Computed values

Within r2SCAN, Ti₆MoIr₅ (Cmmm, no. 65) is found to have a volume of the unit cell of 357.8 Å³ and a number of atoms in the cell of 24. Within MEAM (force field), FeCoMnNi (P4mm, no. 99) is found to have a unit cell volume of 45.99 Å³ and a number of atoms in the cell of 4.